## InNiBi (F-43m), Al substituting for Ni, 1 in 8
PBEsol+DMFT results
max. long-lived d moment (PM state): 0.058 Bohr magnetons
maximum short-time (τ = 0) d-shell moment: 0.949 Bohr magnetons

## NbSn$_3$S$_2$Se$_6$ (P3m1)
PBEsol+DMFT results
max. long-lived d moment (PM state): 0.348 Bohr magnetons
maximum short-time (τ = 0) d-shell moment: 1.718 Bohr magnetons
quasiparticle mass enhancement 1/Z: 1.252

## MnCo$_4$Ga$_3$ (R$\bar{3}$m), ε$_{biax}$ = -3.6% in the (0001) plane, all other strains zero
PBEsol+DMFT results
max. long-lived d moment (PM state): 3.229 Bohr magnetons
maximum short-time (τ = 0) d-shell moment: 3.447 Bohr magnetons

## Ni$_7$Al (Fm$\bar{3}$m), B$_\text{i}$ (q = 0), supercell of 32 atoms
PBEsol+DMFT results
max. long-lived d moment (PM state): 0.237 Bohr magnetons
maximum short-time (τ = 0) d-shell moment: 1.055 Bohr magnetons

## CaF2-type FeSi$_2$
PBEsol+DMFT results
max. long-lived d moment (PM state): 0.290 Bohr magnetons
maximum short-time (τ = 0) d-shell moment: 1.602 Bohr magnetons
quasiparticle mass enhancement 1/Z: 1.334

## L12 TiCo$_3$
PBEsol+DMFT results
max. long-lived d moment (PM state): 0.374 Bohr magnetons
maximum short-time (τ = 0) d-shell moment: 1.616 Bohr magnetons
quasiparticle mass enhancement 1/Z: 1.692

## FeNi$_3$ (I4/mmm), constrained to the FePd$_3$ lattice
PBEsol+DMFT results
max. long-lived d moment (PM state): 2.862 Bohr magnetons
maximum short-time (τ = 0) d-shell moment: 2.976 Bohr magnetons

## GdCoPbSi$_2$ (Aem2)
PBEsol+DMFT results
max. long-lived d moment (PM state): 0.090 Bohr magnetons
maximum short-time (τ = 0) d-shell moment: 1.331 Bohr magnetons
quasiparticle mass enhancement 1/Z: 1.118

## KMnCO$_3$F (P$\bar{6}$c2)
PBEsol+DMFT results
remark: not the ground state
max. long-lived d moment (PM state): 4.881 Bohr magnetons
maximum short-time (τ = 0) d-shell moment: 4.893 Bohr magnetons

## Cr$_2$GaC MAX phase (P6$_3$/mmc)
PBEsol+DMFT results
max. long-lived d moment (PM state): 0.360 Bohr magnetons
maximum short-time (τ = 0) d-shell moment: 1.936 Bohr magnetons

## ordered Ta$_{1.5}$Nb$_{0.5}$W (P4/mmm)
PBEsol+DMFT results
max. long-lived d moment (PM state): 0.131 Bohr magnetons
maximum short-time (τ = 0) d-shell moment: 1.738 Bohr magnetons
quasiparticle mass enhancement 1/Z: 1.027

## RuIrCuAl (P4mm), (110) surface, 8.1 Å film
PBEsol+DMFT results
max. long-lived d moment (PM state): 0.202 Bohr magnetons
maximum short-time (τ = 0) d-shell moment: 1.534 Bohr magnetons
quasiparticle mass enhancement 1/Z: 1.108

## CsCrAs$_2$S$_7$ (C2), constrained to the CsCrP$_2$S$_7$ lattice
PBEsol+DMFT results
max. long-lived d moment (PM state): 3.077 Bohr magnetons
maximum short-time (τ = 0) d-shell moment: 3.286 Bohr magnetons

## VWIr2 (Imma)
PBEsol+DMFT results
max. long-lived d moment (PM state): 0.197 Bohr magnetons
maximum short-time (τ = 0) d-shell moment: 1.827 Bohr magnetons
quasiparticle mass enhancement 1/Z: 1.110

## perovskite LaNiO$_3$ (R$\bar{3}$c), Al$_\text{Ni}$, 1-in-8 replacement
PBEsol+DMFT results
max. long-lived d moment (PM state): 1.277 Bohr magnetons
maximum short-time (τ = 0) d-shell moment: 1.582 Bohr magnetons

## FeCoPb (P63/mmc)
PBEsol+DMFT results
max. long-lived d moment (PM state): 2.502 Bohr magnetons
maximum short-time (τ = 0) d-shell moment: 2.695 Bohr magnetons

## BiFeO$_3$ (R$\bar{3}$c)
PBEsol+DMFT results
max. long-lived d moment (PM state): 4.667 Bohr magnetons
maximum short-time (τ = 0) d-shell moment: 4.697 Bohr magnetons

## Ru$_3$Co$_2$Cu (Amm2)
PBEsol+DMFT results
max. long-lived d moment (PM state): 0.593 Bohr magnetons
maximum short-time (τ = 0) d-shell moment: 1.602 Bohr magnetons
quasiparticle mass enhancement 1/Z: 1.646

## TaCo2Al (Fm-3m), -2.25% biaxial strain in the (001) plane
PBEsol+DMFT results
max. long-lived d moment (PM state): 0.458 Bohr magnetons
maximum short-time (τ = 0) d-shell moment: 1.446 Bohr magnetons
quasiparticle mass enhancement 1/Z: 1.822

## Ir$_2$TiAl$_4$ (R$\bar{3}$m)
PBEsol+DMFT results
max. long-lived d moment (PM state): 0.110 Bohr magnetons
maximum short-time (τ = 0) d-shell moment: 1.586 Bohr magnetons
quasiparticle mass enhancement 1/Z: 1.074

## AuNiP (P4/nmm), on the lattice of RhNiP
PBEsol+DMFT results
max. long-lived d moment (PM state): 0.047 Bohr magnetons
maximum short-time (τ = 0) d-shell moment: 0.948 Bohr magnetons
quasiparticle mass enhancement 1/Z: 1.101

## GeRhTe3 (R-3)
PBEsol+DMFT results
max. long-lived d moment (PM state): 0.026 Bohr magnetons
maximum short-time (τ = 0) d-shell moment: 1.130 Bohr magnetons

## Co$_2$Pd$_2$Cu$_3$ (Imm2), -1% uniaxial strain parallel to [100]
PBEsol+DMFT results
max. long-lived d moment (PM state): 1.672 Bohr magnetons
maximum short-time (τ = 0) d-shell moment: 1.873 Bohr magnetons

## NbO (Pm$\bar{3}$m), under 2.5 GPa pressure
PBEsol+DMFT results
max. long-lived d moment (PM state): 0.096 Bohr magnetons
maximum short-time (τ = 0) d-shell moment: 1.579 Bohr magnetons
quasiparticle mass enhancement 1/Z: 1.125

## IrPd (P$\bar{6}$m2)
PBEsol+DMFT results
max. long-lived d moment (PM state): 0.062 Bohr magnetons
maximum short-time (τ = 0) d-shell moment: 0.777 Bohr magnetons
quasiparticle mass enhancement 1/Z: 1.045

## KFeO$_3$ (R$\bar{3}$)
PBEsol+DMFT results
max. long-lived d moment (PM state): 2.809 Bohr magnetons
maximum short-time (τ = 0) d-shell moment: 3.085 Bohr magnetons

## NbCoMo$_4$ (Cmmm)
PBEsol+DMFT results
max. long-lived d moment (PM state): 0.888 Bohr magnetons
maximum short-time (τ = 0) d-shell moment: 1.764 Bohr magnetons
quasiparticle mass enhancement 1/Z: 1.775

## ZrTiSe4 (P2/m), -3% biaxial strain in the (001) plane
PBEsol+DMFT results
max. long-lived d moment (PM state): 0.050 Bohr magnetons
maximum short-time (τ = 0) d-shell moment: 1.468 Bohr magnetons
quasiparticle mass enhancement 1/Z: 1.054

## (100)-oriented CaIrNiP$_2$ surface (I$\bar{4}$m2), 3.9 Å thick
PBEsol+DMFT results
max. long-lived d moment (PM state): 0.063 Bohr magnetons
maximum short-time (τ = 0) d-shell moment: 0.942 Bohr magnetons
quasiparticle mass enhancement 1/Z: 1.090

## MnCoFe$_2$Al$_8$ (P4/mmm), 2/2 SL
PBEsol+DMFT results
max. long-lived d moment (PM state): 1.060 Bohr magnetons
maximum short-time (τ = 0) d-shell moment: 2.083 Bohr magnetons
quasiparticle mass enhancement 1/Z: 2.051

## AgMnSi (P4/nmm)
PBEsol+DMFT results
max. long-lived d moment (PM state): 2.174 Bohr magnetons
maximum short-time (τ = 0) d-shell moment: 2.738 Bohr magnetons

## CoOs$_3$Ga (Cm)
PBEsol+DMFT results
max. long-lived d moment (PM state): 0.279 Bohr magnetons
maximum short-time (τ = 0) d-shell moment: 1.476 Bohr magnetons
quasiparticle mass enhancement 1/Z: 1.186